Q: What does r²SCAN give for V2Pd5Au (space group Pbam, orthorhombic)?
A: The total magnetic moment per atom is 0.0 μB/atom.

Task: estimate the r²SCAN result for InGa2Al3As6 (space group C222, orthorhombic).
Answer: total magnetic moment per atom 0.0 μB/atom